PBEsol+DMFT gives MnGaSi [I4/mmm] (-2% isotropic strain within the (001) plane) a γ of 6.060 mJ/(mol K²).